r2SCAN meta-GGA predicts that Ta2GaB in P6_3/mmc has a Bader partial charge averaged over Ta sites of 1.25 e, a Bader partial charge averaged over Ga sites of -0.71 e and a Bader partial charge averaged over B sites of -1.80 e.